Calculated properties

At the SG4 level, Ba2MgRh (R3m) shows a density of states N(E) averaged over approximately E_F ± 0.2 eV of 0.948 states/eV per atom and a mean carrier speed at the Fermi energy of 2.785 10⁵ m/s.

At the HSE06 level, substitutional Ca on the Al site neighboring substitutional Ca on the Al site in w-AlN shows a complex binding energy ((Ca(Al)-Ca(Al))^{••} formed from Ca(Al)^{•} + Ca(Al)^{•}, > 0 is attractive) of -0.11 eV, a complex binding energy ((Ca(Al)-Ca(Al))^{•} formed from Ca(Al)^{×} + Ca(Al)^{•}, > 0 is attractive) of 0.26 eV, a complex binding energy ((Ca(Al)-Ca(Al))^{×} formed from Ca(Al)^{×} + Ca(Al)^{×}, > 0 is attractive) of 0.17 eV, a complex binding energy ((Ca(Al)-Ca(Al))′ formed from Ca(Al)′ + Ca(Al)^{×}, > 0 is attractive) of 0.19 eV and a complex binding energy ((Ca(Al)-Ca(Al))′′ formed from Ca(Al)′ + Ca(Al)′, > 0 is attractive) of -0.64 eV.

According to HSE06, VP (I41md) has a min. optical phonon freq. at Γ (imag. as negative) of 240.3 cm^-1.

According to rSCAN, MnFe (R-3m) has a density of states N(E) averaged over approximately E_F ± 0.4 eV of 1.396 states/eV per atom, a spin polarization near E_F of -0.16 % and a maximum local spin moment of 2.546 Bohr magnetons.

At the r²SCAN level, Ti3TaNi12 (P4/mmm) shows a real part of the dielectric function at 633 nm of 4.5 and an imaginary part of the dielectric constant at a wavelength of 633 nm of 59.

According to HSE06, Ni2Cr2Ge2O9 (P-3c1) has a volume of 9.5 Å³/atom.

According to r²SCAN, SrRhPdAs2 (I-4m2) has a CIE 1976 lightness of 74, a CIE a* of 0.00, a CIELAB b* (+ yellow, − blue) of 12 and a C*_ab of 12.

At the r²SCAN+rVV10 level, CsTlPb2Br6 (R3) shows an E_hull of 51 meV atom⁻¹, a cohesive energy of 3.04 eV/atom, a mass density of 5.28 g cm⁻³ and a formation enthalpy with spin-orbit coupling of -1.142 eV/atom.

According to r²SCAN, BaYPd2Ga2 (P-3m1) has a shortest Pd–Ga bond length of 2.60 Å, a shortest Y–Pd bond length of 3.02 Å and a shortest Ba–Ga bond length of 3.56 Å.

At the r²SCAN+rVV10 level, TiGeTe6 (C2/m) (T = 300 K) shows a median group speed of heat-carrying modes in the direction of poorest heat conduction of 1.0 km s⁻¹ and a median lifetime of heat-carrying phonons along the direction of lowest thermal conductivity of 59 ps.

At the r²SCAN + SOC level, CaAl2Si2-type BaCd2As2 (remark: The undoped crystal's own electrons and holes change the coefficient by 10 μV/K or more up to 10¹⁹ per cm³ at 900 K, and the second set's often at heavier doping and lower temperature too. Those values hang on the gap, and on giving electrons and holes the same relaxation time. r2SCAN usually makes a gap too narrow. HSE06 gives these bands a gap of 0.88 eV) shows a Seebeck coefficient at zero doping and T = 600 K of -332 uV/K and a Seebeck coefficient at zero doping and T = 900 K of -228 uV/K.

According to r²SCAN+rVV10, Cu2C4N2H3SCl (P-1) has an E_hull of 231 meV atom⁻¹, a cohesive energy of 4.72 eV/atom and a mass density of 2.98 g cm⁻³.